LaIn (Imma) by AM05 => volume of the unit cell 231.0 Å³, number of formula units Z 4
sulphur (S) (P3_121) by CHGNet 0.3.0 (machine-learned potential) => volume of the conventional unit cell (3 atoms) 113.8 Å³, volume per atom 37.95 Å³
KMnTe2 (I-4m2) by r²SCAN+rVV10 => conventional cell volume (8 atoms) 261.7 Å³
InPbI3 (Cmcm) by PET-OMAD-S (machine-learned potential) => conventional cell volume 782.1 Å³, number of formula units Z 4, volume per atom 39.11 Å³
B2 HfIr (Pm-3m) by LDA => unit cell volume 33.51 Å³, number of atoms in the cell 2
RuIr2AgCu4 (R-3m) by SevenNet-0 (machine-learned potential) => unit cell volume (hexagonal axes) 324.7 Å³, number of atoms in the cell 24
Mg2Ti2Ir2InAl (P-4m2) by MACE-MPA-0 (machine-learned potential) => unit cell volume 128.7 Å³, number of atoms in the cell 8
Al2TaRu3 (P4/mmm) by r2SCAN => volume of the conventional unit cell (Z = 1) 85.02 Å³, volume per atom 14.17 Å³